Formula	Symmetry	Case	Functional	Mean electron effective mass [electron masses]
Ac2 O3	P-3m1, #164	(0001)-plane biaxial strain: -2%	OFR2	0.32
Cr1 F12 Sb2	P-1, #2	-	r2SCAN+U+rVV10	0.82